Simulation summary

Compound; Space group; System; Theory; Remark; Result
alpha-trisilicon tetranitride; P31c; Ta_i, in the growth limit that most favours this defect; r2SCAN with HSE06 band edges; further charges may be stable; "formation energy with Fermi level at valence band top (charge -1) 12.80 eV; formation energy with Fermi level at valence band top (charge -2) 18.40 eV; formation energy with Fermi level at valence band top (charge -3) 23.86 eV"
YbFe4Ge2; P42/mnm; -; r²SCAN; -; "absorption of a small sphere in water (400 to 700 nm) 19 μm²/μm³; absorption of a small sphere in water (700 to 1350 nm) 5.9 μm²/μm³"
KBi4S6; Cmcm; -; r2SCAN+rVV10; -; "mean Bader charge (K) 0.83 e; mean Bader charge (Bi) 1.24 e; mean Bader charge (S) -0.97 e"
low quartz (silicon(IV) oxide); -; Li_i–Mg_Si center; HSE06; the host may rearrange around Li_i(-1); binding energy (positive if they attract) (Fermi level at the conduction band's bottom) 0.71 eV
CuSnSeF; P4/nmm; -; HSE06 + SOC; -; "undoped conductivity over relaxation time (a, 600 K) 0.00015 ×10¹⁸ per Ω m s; undoped conductivity over relaxation time (a, 900 K) 0.015 ×10¹⁸ per Ω m s; undoped conductivity over relaxation time (c, 600 K) 8.3e-05 ×10¹⁸ per Ω m s; undoped conductivity over relaxation time (c, 900 K) 0.0074 ×10¹⁸ per Ω m s"
NbPd6Cu; Amm2; under biaxial strain of +3% in the (010) plane, other dimensions fixed; r²SCAN; -; "mean distance to the nearest neighbour 2.742 Å; shortest distance from Pd to its first shell of neighbours 2.704 Å; longest distance from Pd to its first shell of neighbours 3.018 Å"
YPt4Ag; F-43m; -; r²SCAN; -; bulk modulus 185 GPa
Ba8Sr2Zn; Immm; -; r²SCAN; -; "log moment slope with log volume -0.08; hydrostatic bulk modulus 9.4 GPa"
gallaborane (GaH2(BH4)); C2/c; electrons as charge carriers; HSE06 + SOC; -; "Seebeck coefficient at 300 K (doping 1e+18 per cm³) -487 μV/K; Seebeck coefficient at 300 K (doping 1e+19 per cm³) -296 μV/K; Seebeck coefficient at 300 K (doping 1e+20 per cm³) -151 μV/K; Seebeck coefficient at 300 K (doping 1e+21 per cm³) -58 μV/K"
spinel magnesium chromite; -; -; r2SCAN+U; -; net magnetic moment 0.0 μB/atom
HfNb5C3N3; P3m1; -; AM05; -; density of states within about 0.4 eV of the Fermi level 0.339 states/eV per atom
Rb2NpO3; Cmc21; -; r²SCAN; -; "energy above hull 10 meV/atom; cohesive energy 4.89 eV/atom; density 5.83 g/cm³; formation energy with spin-orbit coupling -2.507 eV/atom"
TiVFe4Ge2; R-3m; -; r²SCAN; -; volume 12 Å³/atom
CaAc3Mn4O12; Amm2; -; HSE06; -; theoretical band gap 0.0 eV
Sc2MgPd4Ga; P4/mmm; -; r²SCAN; -; "interband ε2 (0.5 eV) 56; interband ε2 (0.75 eV) 37; interband ε2 (1 eV) 25; interband ε2 (1.25 eV) 12; interband ε2 (1.5 eV) 6.5; interband ε2 (2 eV) 6.6"
NaAg3Hg2Ge2S8; P-4; -; r²SCAN; -; "density 5.05 g/cm³; energy above competing phases 8 meV/atom; cohesive energy 3.04 eV/atom"